DFT results

formula; symmetry; functional; remark; result
Sc2CoGaGe; C2/m, #12; DFT-PBEsol; -; "unit cell volume 333.7 Å³; number of atoms in the cell 20"
Sc2CoGa; Fm-3m, #225; DFT-r2SCAN; -; "unit cell volume 278.9 Å³; number of formula units Z 4; volume per atom 17.43 Å³"
C13H14Cl2N2O2RuS; P-1, #2; r²SCAN+rVV10; -; "unit cell volume 777.7 Å³; number of atoms in the cell 70"
RbKSn2O3; R-3m; DFT-PBE; -; "unit cell volume (hexagonal axes, Z = 3) 502.6 Å³; volume per atom 23.93 Å³"
Mg2TiPb; P4/mmm, #123; SG4; -; "unit cell volume (4 atoms) 80.97 Å³; volume per atom 20.24 Å³"
CuIrSnSe4; Imma, #74; MACE-MPA-0 (machine-learned potential); -; "unit cell volume 621.3 Å³; number of formula units Z 4"
MgAl2H8; Cmmm, #65; DFT-r2SCAN; -; "unit cell volume 207.9 Å³; number of atoms in the cell 22; volume per atom 9.450 Å³"
NbFe4; I4/mmm, #139; DFT-PBEsol; -; "unit cell volume 122.5 Å³; number of formula units Z 2; volume per atom 12.25 Å³"
Nb4W2SiGe3; Amm2, #38; DFT-PBEsol; -; "unit cell volume 313.7 Å³; number of formula units Z 2"
Ag2BiAsO6; C2, #5; DFT-r2SCAN; -; "unit cell volume (Z = 2) 274.7 Å³; volume per atom 13.74 Å³"
Ba15SrTe8O40; P1, #1; r²SCANh; -; "unit cell volume 1005 Å³; number of formula units Z 1"
Y2CuHfO6; P21/c; DFT-r2SCAN; -; unit cell volume (80 atoms) 970.4 Å³
Mn2As; F-43m; DFT-r2SCAN; doubtful; "unit cell volume 183.2 Å³; number of formula units Z 4"
CuAu-ordered GaAlN2; -; DFT-r2SCAN; -; unit cell volume (4 atoms) 43.65 Å³
zincblende SiSn; -; DFT (LDA); -; "unit cell volume (8 atoms) 207.1 Å³; volume per atom 25.89 Å³"
HfNbGe4; F222, #22; PET-OMat-S (machine-learned potential); -; "unit cell volume (24 atoms) 412.2 Å³; volume per atom 17.17 Å³"
Li3TiV4O8; C2/m; r²SCAN+U; -; "unit cell volume (32 atoms) 296.0 Å³; volume per atom 9.250 Å³"
Cs2LiVI6; P-3m1, #164; r²SCAN+rVV10; -; "unit cell volume 383.0 Å³; number of formula units Z 1"
RuSi3; C2/c, #15; DFT-r2SCAN; -; unit cell volume (48 atoms) 677.3 Å³
NbIr7; Fm-3m; r²SCAN+SOC; -; unit cell volume (Z = 4) 464.8 Å³
MgSn2HgSe4; P2/m, #10; PET-OMat-S (machine-learned potential); -; unit cell volume (8 atoms) 202.9 Å³
Ag4IBrCl2; I-4, #82; r²SCAN+rVV10; -; "unit cell volume 461.9 Å³; number of formula units Z 2"
CuAl3; P2_1/m, #11; r²SCAN+SOC; -; "unit cell volume (8 atoms) 117.0 Å³; volume per atom 14.63 Å³"
Sr3TiPbO7; I4mm, #107; MACE-MPA-0+D3(BJ) (machine-learned potential); -; "unit cell volume (24 atoms) 347.8 Å³; volume per atom 14.49 Å³"